First-principles data

At the a search for surface states (r2SCAN) level, BeSi4O9 in C2, No. 5 shows a computed semilocal surface band gap of 5.95 eV.